Calculations on La2Pt4ZnAg3 (C222) with PET-MAD-S 1.6 (machine-learned potential) yield an enthalpy of formation of -0.68 eV/atom.